formula & symmetry & system & method & remark & result & experiment \\
\hline
KV₂SbO₈ & Pnma, orthorhombic & - & r2SCAN & - & rms displacement at 298 K (Sb, a) 0.083 Å; rms displacement at 298 K (Sb, b) 0.068 Å; rms displacement at 298 K (Sb, c) 0.076 Å; rms displacement at 298 K (O, a) 0.119 Å; rms displacement at 298 K (O, b) 0.124 Å; rms displacement at 298 K (O, c) 0.120 Å & - \\
La3Ir3Ga & Cmcm & - & r2SCAN & metallic, and in good metals electrons carry most of the heat & bulk over shear modulus 5.64; longitudinal sound speed 3.40 km/s; transverse sound speed 1.29 km/s; mean sound speed 1.46 km/s; Debye temperature 154 K; minimum lattice thermal conductivity 0.41 W/(m K) & - \\
Cs2Pt4SeS5 & Cm & - & r2SCAN & - & mean electron effective mass 0.50 electron masses & - \\
TiV₇O₁₂ & P1, triclinic & - & r2SCAN & - & energy above hull 0.0 meV/atom; cohesive energy 6.32 eV/atom; density 4.94 g/cm³ & - \\
RbSmO₂ & R3̄m, rhombohedral & missing O atom & DD-RSH-CAM & further charges may be stable; 4f levels left out & transition level above valence band (+2/+1) 3.86 eV; transition level below conduction band (+2/+1) 2.66 eV; transition level above valence band (+1/0) 5.28 eV; transition level below conduction band (+1/0) 1.25 eV & - \\
Y₂Fe₃CoGe₄ & C222, orthorhombic & - & MACE-MPA-0 (machine-learned potential) & - & volume 16 Å³ per atom & - \\
Li₂Mn₃F₈ & P1̄, triclinic & - & r2SCAN+U & - & energy above hull 22 meV/atom; density 3.62 g/cm³ & - \\
C₈H₁₂N₂O₄ & P1̄, triclinic & - & r2SCAN+rVV10 & - & mean electron effective mass 7.40 electron masses & - \\
zinc-blende InP & F4̄3m, cubic & O–vacancy complex (O_P–v_In) & HSE06 & O_P–v_In(+2) can rearrange into a lower defect; O_P–v_In can rearrange into a lower defect; the host may rearrange around O_P–v_In(+2) & transition level above valence band (+2/0) 0.22 eV; transition level below conduction band (+2/0) 1.13 eV & - \\
ZnGa₁₅ & P6̄m2, hexagonal & - & r2SCAN & - & plasma frequency 8.50 eV; rms Fermi velocity 11.4 ×10⁵ m/s; resistivity times mean free path 8.25 ×10⁻¹⁶ Ω m²; lowest plasma frequency 8.10 eV; highest plasma frequency 9.25 eV; resistivity times mean free path along best axis 7.28 ×10⁻¹⁶ Ω m² & - \\
CaAl2As2O7 & R32 & - & r2SCAN & - & depth of the self-trapped electron's level 2.97 eV; electron self-trapping energy 0.96 eV & - \\
4H-SiC(0001)/YZn₁₂ interface & - & - & r2SCAN & - & interface energy 1.93 J/m² & - \\
Pd3Al & P63/mmc & - & PBEsol & - & lowest optical phonon at the zone centre (negative if imaginary) -82.17 cm⁻¹ & - \\
α-Li₃N & - & - & r2SCAN & - & formation energy -0.4 eV per atom & formation enthalpy -164 kJ/mol, or -0.425 eV/atom \\
MgSc2O4 & Fd-3m & - & evGW0@r2SCAN & - & calculated band gap 6.9 eV & - \\
WGe2 & Pnma & - & r2SCAN & - & highest phonon frequency 286 cm-1; mean phonon frequency 189 cm-1; Debye temperature of the mean phonon frequency 362 K; widest phonon gap 0 cm-1; zero point energy 35.1 meV/atom; isochoric specific heat at 298 K 0.211 J/(g K) & - \\